Calculations on triclinic HgGa2S2Se2 [#1] with MVS (remark: doubtful) yield a hole effective mass (harmonic mean over directions) of 0.508 m0.